Simulation summary

DFT-r2SCAN predicts that hexagonal LaRhBi (space group P-62m) has a La 5d PDOS at E_F (states/eV/La atom) of 0.28, a La 4f PDOS at E_F (states/eV/La atom) of 0.041, a Rh 4d PDOS at E_F (states/eV/Rh atom) of 0.48, a Bi 6s PDOS at E_F (states/eV/Bi atom) of 0.077 and a Bi 6p PDOS at E_F (states/eV/Bi atom) of 0.29.
DFT-r2SCAN predicts that cubic Rb2PtH6 (space group Fm-3m) has an optical permittivity ε_opt of 2.61, an ionic dielectric constant of 2.52, an optical refractive index of 1.62, a double refraction of 0.000, a sub-bandgap reflectance of 0.055 and an optical polarizability of 12.8 Å³ per formula unit.
r2SCAN+rVV10 with HSE06 band edges predicts that a ZrSiO4 (110)/MgO (100) stack has a valence band lineup (ZrSiO4 measured from MgO) of -1.74 eV and a conduction band lineup (ZrSiO4 measured from MgO) of -1.94 eV.
r2SCAN+SOC gives TaFe4Pt (space group F-43m) a magnetic polarization J (spin only) of 1.37 T.